{"formula": "cesium thallium bromide (CsTlBr3)", "sg": "Fm-3m, #225", "xc": "DFT (PBEsol)", "unit cell volume [Å³]": 1531, "number of atoms in the cell": 40, "volume per atom [Å³]": 38.28}